DFT results

Compound	Symmetry	Theory	Result
LaOH	P4/nmm	MACE-MPA-0 (machine-learned potential)	cell volume (24 atoms) 368.4 Å³
CaSrBa₂S₄	P2/m	PET-OMat-S+D3(BJ) (machine-learned potential)	cell volume 227.7 Å³; number of formula units Z 1
Ir₅NiFe₂	I4/mmm	r2SCAN meta-GGA	cell volume 214.1 Å³; number of formula units Z 2
Sn₂Se₃	R-3c	DFT (PBEsol)	cell volume (hexagonal axes) 821.8 Å³; number of atoms in the cell 30